Simulation summary

With PET-OMat-S (machine-learned potential), we obtain for Ru3Al5 in P4mm a lowest optical-branch frequency at the BZ center (negative for an imaginary mode) of 50.18 cm⁻¹.

Calculations on Ge2 La1 Ni1 Ru1 in I-4m2 with MACE-MPA-0 (machine-learned potential) yield a lowest optical-branch frequency at the BZ center (negative for an imaginary mode) of 78.22 cm⁻¹.

With GGA-PBEsol, we obtain for F4 H1 Li5 in R-3m (+2% (0001) biaxial strain) a lowest optical-branch frequency at the BZ center (negative for an imaginary mode) of 106.5 cm⁻¹, an average high-frequency dielectric constant of 2.369, a polarization-averaged long-wavelength refractive index of 1.539 and a linear birefringence (e-ray index minus o-ray index) of -0.053.

Calculations on MoPt2-type VPt2 (+2% (001) biaxial strain, out-of-plane dimension fixed) with PET-MAD-S 1.6 (machine-learned potential) yield a lowest optical-branch frequency at the BZ center (negative for an imaginary mode) of 87.78 cm⁻¹.

With GGA-PBEsol, we obtain for Ga1 Li1 Se4 Si1 in I-4 a lowest optical-branch frequency at the BZ center (negative for an imaginary mode) of 64.33 cm⁻¹, an average high-frequency dielectric constant of 6.231, a polarization-averaged long-wavelength refractive index of 2.496 and a linear birefringence (e-ray index minus o-ray index) of 0.041.

Calculations on Mn4 S1 Se1 Te3 Zn1 in Cm with GGA-PBEsol (remark: not the ground state) yield a lowest optical-branch frequency at the BZ center (negative for an imaginary mode) of 38.64 cm⁻¹.

With MACE-MPA-0 (machine-learned potential), we obtain for Al1 Hf1 Se1 in P4/nmm a lowest optical-branch frequency at the BZ center (negative for an imaginary mode) of 72.35 cm⁻¹.

With GFN1-xTB (tight binding), we obtain for tetragonal PtS (-4.5% (100) biaxial strain, out-of-plane dimension fixed) a lowest optical-branch frequency at the BZ center (negative for an imaginary mode) of 76.69 cm⁻¹.